DFT results

r2SCAN run on monoclinic YSb3S6 (space group P21/m) finished: cell volume V (Z = 2) = 496.2 Å³, volume per atom = 24.81 Å³
LDA run on pyrite-type zinc diselenide finished: cell volume V = 238.5 Å³, number of atoms in the cell = 12
r2SCAN+D3(BJ)-ATM run on tetragonal Sc5As4Se (space group I4/m) finished: cell volume V (20 atoms) = 403.9 Å³
r2SCAN run on orthorhombic GeBi2S2Te2 (space group Imm2) finished: cell volume V (14 atoms) = 427.6 Å³, volume per atom = 30.54 Å³
LDA run on RbSb2 (space group C2/m) finished: cell volume V = 453.4 Å³, number of atoms in the cell = 12
r2SCAN run on TaPt2Si3 (space group Pmc21) finished: cell volume V = 183.3 Å³, number of formula units Z = 2
PBEsol run on monoclinic In2GaAs3 (space group Cc) finished: cell volume V (Z = 4) = 630.5 Å³
PET-OMat-S (machine-learned potential) run on tetragonal ErMo5 (space group P4/mmm) finished: cell volume V (Z = 1) = 104.1 Å³, volume per atom = 17.35 Å³
PBEsol run on trigonal Cd2PI (space group P3m1) finished: cell volume V = 123.9 Å³, number of atoms in the cell = 4, volume per atom = 30.97 Å³
PBEsol run on Sr6Ni (space group Cmcm) finished: cell volume V = 1232 Å³, number of formula units Z = 4
r2SCAN run on rhombohedral Bi2ThO5 (space group R-3m) finished: cell volume V (hexagonal axes, Z = 3) = 362.6 Å³
PET-OMAD-S (machine-learned potential) run on orthorhombic Rh5Cu2 (space group Immm) finished: cell volume V (14 atoms) = 181.5 Å³